Calculated properties

Mo3Te2Se4 (Cm)
functional: r²SCAN+D3(BJ)
conventional cell volume: 398.8 Å³
number of formula units Z: 2

Y3AsS2 (P-3m1)
functional: r²SCAN+SOC
unit cell volume (6 atoms): 133.8 Å³

CaCu2S2 (P-3m1)
functional: PET-OMAD-S (machine-learned potential)
unit cell volume: 82.44 Å³
number of atoms in the cell: 5

KAl2S2I3 (P-1)
functional: PBE
cell volume (Z = 2): 786.2 Å³
volume per atom: 49.14 Å³

Co2Mo2Si3Ge (P4mm)
functional: r2SCAN
unit cell volume: 99.86 Å³
number of formula units Z: 1
volume per atom: 12.48 Å³

chalcopyrite CuGaSe2 (I-42d)
functional: PBEsol
cell volume: 344.5 Å³
number of atoms in the cell: 16
volume per atom: 21.53 Å³

HfZn2Si (P4/mmm)
functional: r2SCAN
conventional cell volume: 61.53 Å³
number of atoms in the cell: 4
volume per atom: 15.38 Å³

Hf2Ni2Sn (P42/mnm)
functional: MACE-MPA-0 (machine-learned potential)
conventional cell volume: 337.1 Å³
number of atoms in the cell: 20

GaAlN2 (Pmn21)
functional: PBE
cell volume: 89.69 Å³
number of atoms in the cell: 8

2H-VS2 (P63/mmc)
functional: rVV10
conventional cell volume (Z = 2): 107.6 Å³
volume per atom: 17.93 Å³

ε-HfH2 (I4/mmm)
functional: PET-OMAD-S (machine-learned potential)
unit cell volume (6 atoms): 50.90 Å³
volume per atom: 8.483 Å³

Y2CI2 (P-3m1)
functional: r²SCAN+rVV10
volume of the unit cell (Z = 1): 134.9 Å³
volume per atom: 26.98 Å³

Nb2N3 (P-3m1)
functional: r2SCAN
unit cell volume: 52.26 Å³
number of atoms in the cell: 5

SrW2O6 (Pnma)
functional: r2SCAN
cell volume V (Z = 4): 472.7 Å³

NiCu (P-6m2)
functional: PBEsol
unit-cell volume: 21.59 Å³
number of formula units Z: 1
volume per atom: 10.79 Å³

CsTi2Cl7 (P2/c)
functional: PBE
volume of the conventional unit cell: 570.8 Å³
number of formula units Z: 2
volume per atom: 28.54 Å³

NiAg (R-3m)
functional: r2SCAN
conventional cell volume (hexagonal axes): 83.45 Å³
number of atoms in the cell: 6

TiCrRu5Ir (Amm2)
functional: HSE06
unit cell volume (16 atoms): 214.5 Å³

BaBi2O4 (C2/c)
functional: r²SCAN+U
cell volume: 2458 Å³
number of formula units Z: 16

Mn3Pb (P63/mmc)
functional: HISS
remark: doubtful
conventional cell volume: 167.5 Å³
number of formula units Z: 2

Sr8Ca18HgO27 (R-3m)
functional: r2SCAN
unit cell volume (hexagonal axes, Z = 3): 2391 Å³

TaIrRhAl (R3m)
functional: MACE-MPA-0 (machine-learned potential)
conventional cell volume (hexagonal axes): 179.8 Å³
number of atoms in the cell: 12

Li2SrAsP (I4mm)
functional: SCAN0
unit-cell volume: 191.7 Å³
number of atoms in the cell: 10

SrGe2Te3 (P-3m1)
functional: optB88-vdW
unit cell volume (Z = 1): 189.3 Å³